Sn3AsSe6 (space group P21/m)
functional: r²SCAN+rVV10
second-order elastic constant C11: 37.5 GPa
second-order elastic constant C12: 25.4 GPa
second-order elastic constant C13: 25.8 GPa
second-order elastic constant C22: 77.2 GPa
second-order elastic constant C23: 24.2 GPa
second-order elastic constant C33: 37.7 GPa